DFT results

Crystal & Symmetry & Method & Remark & Magnetic moment per formula unit [μB] \\
\hline
CsFeV2O7 & P2/c & PBE+U & - & 0.00 \\
InPdTb & P$\bar{6}$2m & DFT (PBE) & 4f moments left out & 0.00 \\
MnPb & P213 & r2SCAN meta-GGA & another spin order may be lower & 3.95 \\
Tl$_{2}$Sc$_{2}$Gd$_{2}$O & I4/mmm & r2SCAN meta-GGA & - & 0.00 \\
NiWO4 & P21/c & r2SCAN meta-GGA & other calculations of this phase find no net moment & 2.00 \\
AgGd$_{2}$CsS$_{4}$ & Cmcm & r²SCAN+rVV10 & - & 0.00 \\
VLaSe$_{4}$ & P2/m & r²SCAN+D3(BJ)-ATM & another spin order may be lower & 1.84 \\
Yb(OH)3 & R-3 & r2SCAN meta-GGA & - & 1.00 \\